First-principles data

## titanium niobium molybdenum selenide Ti2NbMoSe8 (Cm, monoclinic)
r²SCAN+rVV10 results
volume of the conventional unit cell (Z = 2): 526.2 Å³

## iron selenide Fe5Se4 (I4/m, tetragonal)
r2SCAN results
unit-cell volume: 306.7 Å³
number of formula units Z: 2
volume per atom: 17.04 Å³

## C5Si4Ti (I-4m2, tetragonal)
PET-OMat-S (machine-learned potential) results
unit cell volume: 221.0 Å³
number of formula units Z: 2

## ordered Hf0.75Zr0.25Fe (P4/mmm, tetragonal)
r2SCAN results
unit cell volume (8 atoms): 122.3 Å³